compound; symmetry; system; method; remark; theoretical energy band gap [eV]
monoclinic K₂CeCl₆; C2/m, No. 12; -; HSE06; -; 3.36
trigonal MgZn₂S₃; P3̄m1, No. 164; -; PBEsol; -; 0.53
HfPd2O6; P-31m; -; HSE06; -; 2.84
hexagonal ZrO; P6̄2m, No. 189; -; r²SCAN+rVV10; -; 0.00
monoclinic HfSn₂TiS₈; C2/m, No. 12; -; HSE06; -; 1.00
monoclinic Ca₃Au₂Sn₂; C2/m, No. 12; -; HSE06; -; 0.00
BaLaCu2Zn2; P-3m1; -; HSE06; -; 0.00
trigonal HgPbS; P3m1, No. 156; -; SCAN0; -; 0.92
monoclinic AuPt₅; C2/m, No. 12; pressure: 16 GPa; HSEsol; -; 0.00
tetragonal RbAgC₂; P4/mmm, No. 123; -; CAM-B3LYP; -; 6.46
Sc3Co4Ga2; C2/m; -; r2SCAN; -; 0.00
orthorhombic MgMnInS₄; Imma, No. 74; -; HSE06; -; 0.00
HfWRuC; P-6m2; on the lattice of TiWRuC; PBEsol; -; 0.00
cubic CaPd₁₂B₄; Im3̄, No. 204; -; r2SCAN; -; 0.00
Ni₃GaTe₂; -; 2D sheet, 2L, θ = 180°, Te atop Te; r²SCAN+rVV10; -; 0.00
monoclinic HoMnFeSiC; C2/m, No. 12; -; r2SCAN; 4f levels left out; 0.00